Calculated properties

Q: What does r2SCAN with HSE06 band edges give for substitutional C on the O site in two-layer pseudowollastonite (calcium metasilicate) (Wyckoff site 8f, x = 0.11, y = 0.31, z = 0.75) (remark: further charges may be stable)?
A: The transition level below conduction band (+4/+3) is 6.03 eV, the transition level above valence band (+3/+2) is 0.84 eV, the transition level below conduction band (+3/+2) is 5.70 eV, the transition level above valence band (+2/+1) is 1.66 eV and the transition level below conduction band (+2/+1) is 4.88 eV.

Q: What does r2SCAN+rVV10 with HSE06 band edges give for Se vacancy in As2TeSe2 (C2/m) (site 4i at 0.14 0 0.97) (remark: further charges may be stable; The perfect crystal gains by a distortion that a defect or a carrier set off in another calculation, so it is probably unstable at 0 K, and these numbers are for the undistorted form)?
A: The transition level below conduction band (+2/0) is 0.49 eV.

Q: What does DD-RSH-CAM give for substitutional Li on the Ca site in ilmenite-type calcium stannate (remark: further charges may be stable)?
A: The transition level below conduction band (+1/0) is 4.81 eV, the transition level above valence band (0/-1) is 2.21 eV and the transition level below conduction band (0/-1) is 4.11 eV.

Task: estimate the HSE06 result for a B interstitial in Li$_6$Ho(BO$_3$)$_3$ (#14) (remark: further charges may be stable; 4f levels left out).
Answer: transition level below conduction band (+3/+1) 3.37 eV, transition level below conduction band (+1/-1) 1.97 eV, transition level below conduction band (-1/-2) 0.90 eV and transition level below conduction band (-2/-3) 0.36 eV

Task: estimate the HSE06 result for Mg vacancy in BaMgO2 (Cmcm).
Answer: transition level below conduction band (+3/+2) 4.48 eV, transition level above valence band (+2/+1) 0.59 eV and transition level below conduction band (+2/+1) 4.10 eV

Task: estimate the r2SCAN with HSE06 band edges result for substitutional Fe on the In site in In$_2$AlN$_3$ (#36).
Answer: transition level below conduction band (+3/+2) 2.01 eV, transition level below conduction band (+2/+1) 1.81 eV, transition level above valence band (+1/0) 0.54 eV and transition level below conduction band (+1/0) 1.52 eV

Q: What does r2SCAN with HSE06 band edges give for N on O's site in Ca2HfO4 (Pbam) (site 4g at 0.23 0.04 0)?
A: The transition level below conduction band (+3/+2) is 4.91 eV, the transition level above valence band (+2/+1) is 0.85 eV, the transition level below conduction band (+2/+1) is 4.61 eV, the transition level above valence band (+1/0) is 1.20 eV and the transition level below conduction band (+1/0) is 4.27 eV.

Task: estimate the r2SCAN with HSE06 band edges result for interstitial Cu in cassiterite (tin dioxide).
Answer: transition level below conduction band (+3/+2) 2.54 eV, transition level above valence band (+2/+1) 2.19 eV, transition level below conduction band (+2/+1) 0.65 eV and transition level below conduction band (+1/0) 0.02 eV

Q: What does DD-RSH-CAM give for interstitial V in tetragonal scheelite BiVO4 (I41/a)?
A: The transition level below conduction band (+5/+4) is 3.11 eV, the transition level above valence band (+4/+3) is 1.65 eV and the transition level below conduction band (+4/+3) is 2.25 eV.

Q: What does r2SCAN with HSE06 band edges give for antisite Sb on the N sublattice in wurtzite-derived Mg$_2$SbN$_3$ (#36) (8b position, fractional coordinates 0.16, 0.17, 0.39) (remark: further charges may be stable)?
A: The transition level below conduction band (+1/0) is 1.14 eV.

Task: estimate the r2SCAN with HSE06 band edges result for a N interstitial in Ba$_2$VN$_3$ (#64) (remark: further charges may be stable).
Answer: transition level below conduction band (+3/+2) 2.40 eV, transition level above valence band (+2/+1) 0.38 eV, transition level below conduction band (+2/+1) 2.02 eV and transition level below conduction band (+1/0) 1.93 eV

Task: estimate the r2SCAN with HSE06 band edges result for an O interstitial in pseudobrookite-type magnesium dititanate (remark: further charges may be stable).
Answer: transition level below conduction band (+3/+2) 4.06 eV, transition level above valence band (+2/+1) 0.85 eV, transition level below conduction band (+2/+1) 3.63 eV, transition level above valence band (+1/0) 1.13 eV and transition level below conduction band (+1/0) 3.36 eV